Q: What does r2SCAN give for Rb2H3PO8Se (Pc, No. 7)?
A: The bulk modulus is 23 GPa.

Task: estimate the PBEsol result for NaGaSiO4 (I-4).
Answer: bulk modulus 52 GPa

Task: estimate the PET-OMat-S (machine-learned potential) result for Co3Fe (P63/mmc, No. 194).
Answer: bulk modulus 142 GPa

Q: What does r2SCAN give for Cu3TeS3F (R3m, No. 160)?
A: The bulk modulus is 67 GPa.

Task: estimate the revPBE result for zinc-blende CdTe (F-43m, No. 216).
Answer: bulk modulus 31 GPa
Experiment gives it a bulk modulus of 42 GPa (cubic ZnS type, mean cation polyhedral modulus, equals crystal's by symmetry).

Q: What does r2SCAN give for Hf3GaN2 (P63/mmc, No. 194)?
A: The bulk modulus is 197 GPa.

Q: What does r2SCAN give for Ru4WTa5 (P4/mmm, No. 123)?
A: The bulk modulus is 262 GPa.

Q: What does r2SCAN+rVV10 give for In5AgTe4Se4 (P-42m, No. 111)?
A: The bulk modulus is 31 GPa.

Task: estimate the r2SCAN result for Sr2Pd4CuSi3 (P-4m2).
Answer: bulk modulus 105 GPa

Q: What does r2SCAN give for NiCoMnSi (F-43m, No. 216)?
A: The bulk modulus is 193 GPa.

Q: What does PBEsol give for Mo2N (I41/amd, No. 141)?
A: The bulk modulus is 322 GPa.
As measured, Mo2N (phase not stated) has a bulk modulus of 301 GPa.

Q: What does r2SCAN give for AlBa2H7 (C2/c, No. 15)?
A: The bulk modulus is 34 GPa.

Task: estimate the r2SCAN+D3(BJ) result for C6H18B3Cl6N3Ge3 (R3c).
Answer: bulk modulus 11 GPa

Task: estimate the HSE06 result for W2SeO5 (I4/mmm).
Answer: bulk modulus 214 GPa

Task: estimate the r2SCAN result for SnY6S5 (C2/m, No. 12).
Answer: bulk modulus 87 GPa

Task: estimate the r2SCAN result for CuSn2S4 (Fd-3m).
Answer: bulk modulus 74 GPa